Formula  Space group  Method  Result
ScNb2N2H  P-3m1  r2SCAN  conventional cell volume (Z = 1) 63.30 Å³
La10OSe14  I41/acd  HSEsol  conventional cell volume 5204 Å³; number of atoms in the cell 200
Cs2K2BeBi2  R-3m  PET-MAD-S 1.6 (machine-learned potential)  conventional cell volume (hexagonal axes) 1019 Å³; number of atoms in the cell 21; volume per atom 48.54 Å³
ScAlN2  R3m  PET-OMAD-S (machine-learned potential)  conventional cell volume (hexagonal axes, 12 atoms) 147.9 Å³
Cd4Zn4S5Se3  P3m1  PET-MAD-S 1.6 (machine-learned potential)  conventional cell volume 377.1 Å³; number of formula units Z 1
Au2Ag2In3Sn5  Fmm2  HISS  conventional cell volume (Z = 4) 1179 Å³; volume per atom 24.55 Å³
B20 CoSi  -  PET-OMat-S (machine-learned potential)  conventional cell volume (Z = 4) 86.88 Å³
Cu2MgSiTe4  I-42m  PBEsol  conventional cell volume (16 atoms) 435.0 Å³; volume per atom 27.19 Å³
TiAg2In  F-43m  rMS-RPBEl  conventional cell volume (16 atoms) 289.9 Å³; volume per atom 18.12 Å³
La2ScTaO7  Cmmm  SevenNet-0+D3(BJ) (machine-learned potential)  conventional cell volume (22 atoms) 312.7 Å³
SrIr2In2  Fmmm  PBEsol  conventional cell volume (20 atoms) 439.6 Å³
MnPt4Pd3  I4/mmm  PBEsol  conventional cell volume (Z = 2) 233.1 Å³
Ag2SnBiTe4  P2/m  PBEsol  conventional cell volume (8 atoms) 219.0 Å³; volume per atom 27.38 Å³
HfMo6S14Cl12  P-3m1  r²SCAN+D4  conventional cell volume (Z = 1) 795.6 Å³; volume per atom 24.11 Å³
TiPtSSe3  Pm  optB88-vdW  conventional cell volume 130.5 Å³; number of atoms in the cell 6; volume per atom 21.75 Å³
VNbS4  Cmmm  LDA  conventional cell volume (Z = 2) 215.2 Å³; volume per atom 17.93 Å³
Pt3NiGe2Si2  Pm  PBE  conventional cell volume 123.4 Å³; number of formula units Z 1
Y2WN4  Fd-3m  r2SCAN  conventional cell volume 794.1 Å³; number of formula units Z 8
Ga2B2NP3  P3m1  r2SCAN  conventional cell volume (Z = 1) 114.0 Å³
Mg2STe  I-42d  PET-MAD-S 1.6+D3(BJ) (machine-learned potential)  conventional cell volume (16 atoms) 434.5 Å³
PrMnNi4  Cmmm  r2SCAN  conventional cell volume 175.3 Å³; number of atoms in the cell 12
NbRh5In4  P4/mmm  PBEsol  conventional cell volume (10 atoms) 160.7 Å³
InAs4Te7  P-3m1  r²SCAN+rVV10  conventional cell volume (Z = 1) 339.8 Å³; volume per atom 28.32 Å³
Mg5P8  C2/m  r2SCAN  conventional cell volume (26 atoms) 476.8 Å³